DFT (r2SCAN) run on orthorhombic OsK₂O₂Br₃Cl (space group Fmm2) (remark: doubtful) finished: hole mass (harmonic mean over directions) = 2.123 m_e
DFT (r2SCAN) run on Ca2Rh3AlSi4 (space group P-4m2) finished: width of hyperbolic range = 0.00 eV, mean interband ε2 from 800 to 2500 nm = 40
r²SCAN+U run on vanadium(IV) oxide(M) finished: calculated band gap = 0.50 eV; vs observed: optical gap 0.6 eV (monoclinic M1, insulating phase)
DFT (r2SCAN) run on tetragonal Pt₂CaB₂C (space group I4/mmm) finished: shear modulus = 74.9 GPa, Young's modulus = 199 GPa, Poisson ratio = 0.33, density = 9.93 g/cm³, hydrostatic bulk modulus = 190 GPa, universal anisotropy index = 0.81